Computed values

When Mo₂BaTeO₉ [P2₁, no. 4] (at 300 kelvin) is calculated with r²SCAN, the median free path (heat carriers) is 7.4 nm, the median speed (heat carriers) is 1.9 km/s and the median lifetime (heat carriers) is 3.5 ps.
We ran r²SCAN+rVV10 on Ba6TeSe5 [C2/m] (at 300 K) and found that its median free path (heat carriers) is 33 nm, its median speed (heat carriers) is 1.7 km/s and its median lifetime (heat carriers) is 18 ps.